MgAg5 in C2/m, no. 12
functional: r²SCAN
cell volume (12 atoms): 208.7 Å³

OsIn2 in Fddd
functional: SOGGA11-X
cell volume: 439.1 Å³
number of formula units Z: 8